orthorhombic Pb2FePaO8 (#65)
functional: DFT-r2SCAN
conduction-band density-of-states effective mass: 0.66 mₑ
effective conduction band density of states (300 K): 1.3e+19 cm^-3
energy separation to the next conduction band of the same spin: 0.91 eV
effective mass (holes): 2.9 mₑ
m*_DOS,h: 3.1 mₑ
valence-band effective DOS at 300 K: 1.4e+20 cm^-3

Rb2Ag2SiS4 (C2/c)
functional: r2SCAN+rVV10
conduction-band density-of-states effective mass: 0.37 mₑ
effective conduction band density of states (300 K): 5.7e+18 cm^-3
ΔE to next CB: 0.55 eV
effective mass (holes): 4.0 mₑ
m*_DOS,h: 5.1 mₑ
valence-band effective DOS at 300 K: 2.9e+20 cm^-3

monoclinic Cu2ZnSiTe2S2 (#5)
functional: DFT-r2SCAN
conduction-band density-of-states effective mass: 0.20 mₑ
effective conduction band density of states (300 K): 2.2e+18 cm^-3
ΔE to next CB: 0.55 eV
effective mass (holes): 0.99 mₑ
m*_DOS,h: 1.7 mₑ
valence-band effective DOS at 300 K: 5.8e+19 cm^-3

monoclinic SrCu2GeS4 (#5)
functional: DFT-r2SCAN
conduction-band density-of-states effective mass: 0.50 mₑ
effective conduction band density of states (300 K): 9e+18 cm^-3
ΔE to next CB: 1.74 eV
effective mass (holes): 1.0 mₑ
m*_DOS,h: 1.1 mₑ
valence-band effective DOS at 300 K: 2.8e+19 cm^-3

rhombohedral BaCa2V2O8 (#166)
functional: DFT-r2SCAN
conduction-band density-of-states effective mass: 5.6 mₑ
effective conduction band density of states (300 K): 3.3e+20 cm^-3
ΔE to next CB: 0.22 eV
effective mass (holes): 3.2 mₑ
m*_DOS,h: 6.0 mₑ
valence-band effective DOS at 300 K: 3.7e+20 cm^-3

triclinic SrCuW2O8 (#2)
functional: DFT-r2SCAN
conduction-band density-of-states effective mass: 9.0 mₑ
effective conduction band density of states (300 K): 6.7e+20 cm^-3
energy separation to the next conduction band of the same spin: 1.94 eV
effective mass (holes): 2.2 mₑ
m*_DOS,h: 5.0 mₑ
valence-band effective DOS at 300 K: 2.8e+20 cm^-3

triclinic C11H6O4 (#2)
functional: r2SCAN+rVV10
conduction-band density-of-states effective mass: 11 mₑ
effective conduction band density of states (300 K): 9.5e+20 cm^-3
ΔE to next CB: 0.08 eV
effective mass (holes): 5.0 mₑ
m*_DOS,h: 6.7 mₑ
valence-band effective DOS at 300 K: 4.3e+20 cm^-3

tetragonal Al2SnSe4 (#87)
functional: r2SCAN+rVV10
conduction-band density-of-states effective mass: 0.52 mₑ
effective conduction band density of states (300 K): 9.3e+18 cm^-3
ΔE to next CB: 2.32 eV
effective mass (holes): 0.89 mₑ
m*_DOS,h: 4.2 mₑ
valence-band effective DOS at 300 K: 2.2e+20 cm^-3